Simulation summary

Task: estimate the r2SCAN with hybrid band edges result for the Ta0.8Ti0.2O2.06N0.23/4H-SiC interface (remark: a learned potential made the glass).
Answer: hole injection barrier 1.603 eV

Task: estimate the PBEsol result for Mg2In2IBr3Cl2 in Fmmm.
Answer: formation energy per atom -1.23 eV/atom

Task: estimate the HSE06+D3(BJ) result for ThSe2Cl2 in No. 12 (remark: doubtful).
Answer: hole conductivity effective mass (directional harmonic mean) 0.970 m₀

Task: estimate the r²SCAN result for AgInSiSe4 in I-4 (remark: signs depend on the cell's orientation).
Answer: second-harmonic generation coefficient d14 37.0 pm/V and second-harmonic generation coefficient d31 -25.8 pm/V

Q: What does r²SCAN give for BaHo2O4 in Pnma?
A: The shear modulus is 66.6 GPa, the Young's modulus is 171 GPa, the Poisson's ratio is 0.28, the mass per unit volume is 8.23 g cm⁻³, the bulk modulus B is 129 GPa and the Ranganathan–Ostoja-Starzewski anisotropy index is 0.11.

Task: estimate the r²SCAN result for GeSn11 in No. 157.
Answer: average volume per atom 34.2 A^3/atom

Q: What does r²SCAN give for ZrCoIr in Imma?
A: The Co–Co nearest-neighbor distance is 2.45 Å, the closest Co–Ir contact distance is 2.54 Å and the closest Zr–Co contact distance is 2.90 Å.

Q: What does r2SCAN+rVV10 give for Ca6Pb2NCl in No. 225?
A: The formation energy per atom is -1.18 eV/atom.

Task: estimate the r2SCAN+U shifted to the HSE06 gap result for Sr2WMoO6 in No. 14.
Answer: refractive index at 589 nm in a direction 4° from the a axis 2.50, refractive index along the b axis at 589 nm 2.52 and 589 nm index of refraction with vibration direction nearly normal to (001) 3.14

Task: estimate the r²SCAN result for Ti3Pt4In in No. 51.
Answer: mean atoms-in-molecules (AIM) basin volume for Ti 9.9 Å^3, mean atoms-in-molecules (AIM) basin volume for Pt 20.8 Å^3 and mean atoms-in-molecules (AIM) basin volume for In 14.6 Å^3

Q: What does r²SCAN give for Y2Pd2Cu in No. 71?
A: The elastic modulus c11 is 142 GPa, the elastic modulus c12 is 103 GPa, the elastic modulus c13 is 72.9 GPa, the elastic modulus c22 is 125 GPa, the elastic modulus c23 is 71.6 GPa and the elastic modulus c33 is 151 GPa.

Task: estimate the r²SCAN result for Cu in dilute solid solution in CaPdSi in No. 14 (remark: it replaces Pd).
Answer: dissolution energy at saturation 0.35 eV and solute-induced volume change -1.7 Å³ per solute atom

Q: What does r²SCAN give for LiCuS in F-43m?
A: The hole conductivity effective mass (directional harmonic mean) is 0.542 m₀.

Q: What does r²SCAN give for SrAg5 in No. 191?
A: The λ_ep is 0.29, the Σλ_ν/λ for the three lowest phonon branches (ν = 1–3) is 32 %, the superconducting transition temperature is 0.00 K, the anisotropic superconducting transition temperature is 0.00 K, the Sommerfeld constant γ including the electron-phonon factor (1 + λ) is 6.5 mJ/(K² mol of formula units) and the DOS at E_F summed over both spin channels is 0.36 per eV per atom.

Q: What does r2SCAN with HSE06 band edges give for Mg on Sm's site in BaSm2PtO5 in P4/mbm (remark: further charges may be stable; 4f levels left out)?
A: The acceptor ionization energy (0/-1) is 0.64 eV and the transition level ε(0/-1) measured down from the CBM is 3.26 eV.

Q: What does HSE06 give for Tl2YNpO8 in No. 65?
A: The calculated band gap E_g is 2.11 eV.

Q: What does r2SCAN+rVV10 give for Pt3InAs5 in P21/c?
A: The mass per unit volume is 10.62 g cm⁻³, the decomposition energy ΔE_d (compound minus competing phases) is 82 meV atom⁻¹, the cohesive energy E_c is 4.55 eV/atom and the electronic DOS g(E_F) is 0.12 per eV per atom.

Task: estimate the PBEsol result for MnRu2 in Cmcm.
Answer: bulk elastic modulus 334 GPa

Q: What does r2SCAN+U give for Ra2FeNpO6 in No. 139?
A: The conduction-band density-of-states effective mass is 6.2 m₀, the N_C (300 K) is 3.8e+20 per cm³, the energy difference from the first conduction band to the next with the same spin is 0.00 eV, the energy offset to the CBM of the other spin channel is 0.14 eV, the hole mass is 2.7 m₀ and the density of states effective mass of holes is 4.2 m₀.

Q: What does r2SCAN+U+rVV10 give for Cs2CrBrCl5 in Fmm2?
A: The formation energy per atom is -1.64 eV/atom.

Q: What does HSE06 give for a silver vacancy in La2AgP2O in No. 12?
A: The acceptor ionization energy (0/-1) is 0.01 eV and the transition level ε(0/-1) measured down from the CBM is 0.56 eV.

Task: estimate the r2SCAN+rVV10 result for C26H38Ge2N4 in No. 2.
Answer: E(VB) − E(VB−1) 0.02 eV

Task: estimate the r2SCAN with HSE06 band edges result for F vacancy in Ag2TiF6 in P42/mnm (site 4f at 0.25 0.25 0, in the growth that favours it most).
Answer: formation energy in the +1 charge state with the Fermi level at the valence band maximum -0.65 eV and formation energy in the -1 charge state with the Fermi level at the valence band maximum 5.46 eV

Task: estimate the r2SCAN with HSE06 band edges result for the oxygen self-interstitial in orthorhombic diarsenic pentoxide (remark: further charges may be stable).
Answer: number of unpaired electrons per defect of charge 0 0.00 and number of unpaired electrons per defect of charge -1 1